At the DFT (r2SCAN) level, BiSc₂RuO₈ (No. 65) shows an electron density-of-states effective mass of 8.8 m0, an effective density of states for electrons at T = 300 K of 6.6e+20 cm^-3, an energy difference from the first conduction band to the next with the same spin of 0.38 eV, an effective mass of holes of 14 m0, a valence-band density-of-states effective mass of 14 m0 and a Nv at 300 K of 1.4e+21 cm^-3.
At the DFT (r2SCAN) level, Ni₉Al₂Sb (No. 123) shows an elastic tensor component C11 of 299 GPa, an elastic tensor component C12 of 145 GPa, an elastic tensor component C13 of 152 GPa, an elastic tensor component C33 of 280 GPa, an elastic tensor component C44 of 128 GPa and an elastic tensor component C66 of 128 GPa.
According to PET-MAD-S 1.6 (machine-learned potential), RbK₂Cu₃As₂ (No. 166) has an elastic stiffness coefficient c44 of 18.94 GPa, a Poisson's ratio (Hill) of 0.281, a polycrystalline P-wave velocity of 3.354 km/s, a speed of sound (shear waves, polycrystal) of 1.850 km/s and a θD^el of 209.7 K.
According to DFT (r2SCAN), ScMg₄Cu₅ (No. 123) has a formation energy from the elements of -0.10 eV atom⁻¹.